DFT results

formula	space group	functional	remark	result
orthorhombic Ag₂GeTe₃	Cmc2₁, orthorhombic	r²SCAN + SOC	The undoped crystal's own electrons and holes change the coefficient by 10 μV/K or more up to 10¹⁸ per cm³ at 300 K, up to 10¹⁹ at 600 K and up to 10²⁰ at 900 K, and the second set's often at heavier doping and lower temperature too. Those values, of which some even have their sign reversed, hang on the gap, and on giving electrons and holes the same relaxation time. r2SCAN usually makes a gap too narrow. HSE06 gives these bands a gap of 0.44 eV	undoped Seebeck coefficient (c, 300 K) -133 μV/K; undoped Seebeck coefficient (c, 600 K) -11 μV/K; undoped Seebeck coefficient (c, 900 K) 47 μV/K
Zr3Pd4As4	Pm	HSE06 + SOC	-	undoped Seebeck coefficient (300 K) -3 μV/K; undoped Seebeck coefficient (600 K) -4 μV/K; undoped Seebeck coefficient (900 K) -3 μV/K
trigonal BaSi2	P-3m1	r²SCAN + SOC	The undoped crystal's own electrons and holes change the coefficient by 10 μV/K or more up to 10²¹ per cm³ at 300 K, up to 10²¹ at 600 K and up to 10²¹ at 900 K, and the second set's often at heavier doping and lower temperature too. Those values, of which some even have their sign reversed, hang on the overlap, and on giving electrons and holes the same relaxation time. r2SCAN can close a real gap. HSE06 gives these bands no gap	undoped Seebeck coefficient (a, 300 K) -3 μV/K; undoped Seebeck coefficient (a, 600 K) -7 μV/K; undoped Seebeck coefficient (a, 900 K) -12 μV/K; undoped Seebeck coefficient (c, 300 K) 5 μV/K; undoped Seebeck coefficient (c, 600 K) 8 μV/K; undoped Seebeck coefficient (c, 900 K) 9 μV/K
monoclinic AsP₃	Cm, monoclinic	HSE06 + SOC	-	undoped Seebeck coefficient (300 K) -314 μV/K; undoped Seebeck coefficient (600 K) -200 μV/K; undoped Seebeck coefficient (900 K) -159 μV/K
trigonal PtK₂C₂	P3̄m1, trigonal	r²SCAN + SOC	The undoped crystal's own electrons and holes change the coefficient by 10 μV/K or more up to 10¹⁸ per cm³ at 600 K and up to 10¹⁹ at 900 K, and the second set's often at heavier doping and lower temperature too. Those values hang on the gap, and on giving electrons and holes the same relaxation time. r2SCAN usually makes a gap too narrow. HSE06 gives these bands a gap of 1.32 eV	undoped Seebeck coefficient (a, 600 K) -749 μV/K; undoped Seebeck coefficient (a, 900 K) -540 μV/K; undoped Seebeck coefficient (c, 600 K) 13 μV/K; undoped Seebeck coefficient (c, 900 K) 25 μV/K
Zn3In2S6	P3m1	r²SCAN + SOC	The undoped crystal's own electrons and holes change the coefficient by 10 μV/K or more up to 10¹⁹ per cm³ at 600 K and up to 10¹⁹ at 900 K, and the second set's often at heavier doping and lower temperature too. Those values, of which some even have their sign reversed, hang on the gap, and on giving electrons and holes the same relaxation time. r2SCAN usually makes a gap too narrow. HSE06 gives these bands a gap of 0.74 eV	undoped Seebeck coefficient (300 K) -357 μV/K; undoped Seebeck coefficient (600 K) -165 μV/K; undoped Seebeck coefficient (900 K) -100 μV/K
CdP2	I4122	r²SCAN + SOC	The undoped crystal's own electrons and holes change the coefficient by 10 μV/K or more up to 10¹⁸ per cm³ at 900 K, and the second set's often at heavier doping and lower temperature too. Those values hang on the gap, and on giving electrons and holes the same relaxation time. r2SCAN usually makes a gap too narrow. HSE06 gives these bands a gap of 1.36 eV	undoped Seebeck coefficient (a, 600 K) 203 μV/K; undoped Seebeck coefficient (a, 900 K) 129 μV/K; undoped Seebeck coefficient (c, 600 K) -450 μV/K; undoped Seebeck coefficient (c, 900 K) -319 μV/K
orthorhombic InYBa₂Te₅	Cmc2₁, orthorhombic	r²SCAN + SOC	The undoped crystal's own electrons and holes change the coefficient by 10 μV/K or more up to 10¹⁸ per cm³ at 900 K, and the second set's often at heavier doping and lower temperature too. Those values hang on the gap, and on giving electrons and holes the same relaxation time. r2SCAN usually makes a gap too narrow. HSE06 gives these bands a gap of 1.14 eV	undoped Seebeck coefficient (a, 600 K) -595 μV/K; undoped Seebeck coefficient (a, 900 K) -424 μV/K; undoped Seebeck coefficient (b, 600 K) 597 μV/K; undoped Seebeck coefficient (b, 900 K) 516 μV/K; undoped Seebeck coefficient (c, 600 K) -448 μV/K; undoped Seebeck coefficient (c, 900 K) -329 μV/K
monoclinic Ga₂Ba₃Sb₄	C2/m, monoclinic	HSE06 + SOC	-	undoped Seebeck coefficient (600 K) -4 μV/K
KTl	P63/mmc	r²SCAN + SOC	The undoped crystal's own electrons and holes change the coefficient by 10 μV/K or more up to 10²⁰ per cm³ at 300 K, up to 10²⁰ at 600 K and up to 10²⁰ at 900 K, and the second set's often at heavier doping and lower temperature too. Those values, of which some even have their sign reversed, hang on the overlap, and on giving electrons and holes the same relaxation time. r2SCAN can close a real gap	undoped Seebeck coefficient (a, 300 K) 21 μV/K; undoped Seebeck coefficient (a, 600 K) 10 μV/K; undoped Seebeck coefficient (a, 900 K) 0 μV/K; undoped Seebeck coefficient (c, 300 K) 91 μV/K; undoped Seebeck coefficient (c, 900 K) -9 μV/K
Ca3PN	Pm-3m	r²SCAN + SOC	-	undoped Seebeck coefficient (600 K) -74 μV/K; undoped Seebeck coefficient (900 K) -59 μV/K
CuCd2GaS4	Cm	r²SCAN + SOC	The undoped crystal's own electrons and holes change the coefficient by 10 μV/K or more up to 10¹⁸ per cm³ at 300 K, up to 10¹⁹ at 600 K and up to 10²⁰ at 900 K, and the second set's often at heavier doping and lower temperature too. Those values, of which some even have their sign reversed, hang on the gap, and on giving electrons and holes the same relaxation time. r2SCAN usually makes a gap too narrow. HSE06 gives these bands a gap of 1.13 eV	undoped Seebeck coefficient (best conducting, 300 K) -154 μV/K; undoped Seebeck coefficient (best conducting, 600 K) -78 μV/K; undoped Seebeck coefficient (best conducting, 900 K) -66 μV/K; undoped Seebeck coefficient (second, 300 K) -420 μV/K; undoped Seebeck coefficient (second, 600 K) -242 μV/K; undoped Seebeck coefficient (second, 900 K) -195 μV/K